Calculated properties

HSE gives VMoRu6 in Amm2 (remark: doubtful: it includes the strain energy of another functional's geometry) an energy relative to the composition-weighted average of VRu3 and MoRu3 in their P63/mmc forms of 16.05 meV/atom.